{"compound": "magnesium silicide", "space_group": "Fm-3m, no. 225", "system": "niobium replacing magnesium, with 3.85% niobium", "method": "GGA-PBEsol", "remark": "doubtful: the moment doesn't fit the electron count, so bands are partly filled on this k-mesh", "net spin moment of the cell [μB]": 1.525, "largest spin moment on one atom [μB]": 0.620}
{"compound": "Ti3Pt2Zn", "space_group": "Pmma", "system": "Zr substituting for Ti (next to 4 Pt, 4 Ti and 4 Zn), 1 in 12", "method": "HSE", "remark": "doubtful", "net spin moment of the cell [μB]": 8.463, "largest spin moment on one atom [μB]": 0.872}
{"compound": "Ag1 Cs4 I3", "space_group": "Cmmm, no. 65", "system": "selenium replacing iodine (site 2 of 2), site fraction 1/12", "method": "r2SCAN+D4", "net spin moment of the cell [μB]": 1, "largest spin moment on one atom [μB]": 0.407}
{"compound": "AgAlTe2", "space_group": "I-42d", "system": "Fe substituting for Ag, 1 in 8", "method": "r²SCAN", "net spin moment of the cell [μB]": 3, "largest spin moment on one atom [μB]": 2.866}
{"compound": "double perovskite Cs2NaSbCl6", "space_group": "Fm-3m", "system": "neutral Cs vacancy, 30-atom cell", "method": "LDA", "net spin moment of the cell [μB]": 0.988, "largest spin moment on one atom [μB]": 0.089}
{"compound": "Lu2Sn2O7", "space_group": "Fd-3m", "system": "Ca substituting for Lu, 1 in 8", "method": "r²SCAN", "remark": "doubtful: the moment doesn't fit the electron count, so bands are partly filled on this k-mesh", "net spin moment of the cell [μB]": 0.702, "largest spin moment on one atom [μB]": 0.045}
{"compound": "shandite Co3Sn2Se2", "space_group": "R-3m, no. 166", "system": "neutral cobalt vacancy, supercell size: 28 atoms", "method": "LDA", "remark": "doubtful", "net spin moment of the cell [μB]": 0.006}
{"compound": "Zn3Mo2O9", "space_group": "P21/m", "system": "V substituting for Zn (site 2 of 3), 1 in 6", "method": "r²SCAN", "net spin moment of the cell [μB]": 3}
{"compound": "Au1 Sb1 Sr2", "space_group": "Fm-3m, no. 225", "system": "neutral gold vacancy, supercell size: 32 atoms", "method": "r2SCAN+D4", "remark": "doubtful", "net spin moment of the cell [μB]": 0.926}
{"compound": "Al4PAs3", "space_group": "Pm", "system": "neutral As vacancy (site 3 of 3), 32-atom cell", "method": "LAK", "net spin moment of the cell [μB]": 1, "largest spin moment on one atom [μB]": 0.092}
{"compound": "F1 O1 P1", "space_group": "P21, no. 4", "system": "neutral fluorine vacancy, supercell size: 36 atoms", "method": "r2SCAN+D3(BJ)", "net spin moment of the cell [μB]": 1, "largest spin moment on one atom [μB]": 0.205}
{"compound": "barium cadmium pyrophosphate", "space_group": "P-1, no. 2", "system": "cesium replacing barium, site fraction 1/4", "method": "r2SCAN+D3(BJ)-ATM", "net spin moment of the cell [μB]": 1, "largest spin moment on one atom [μB]": 0.188}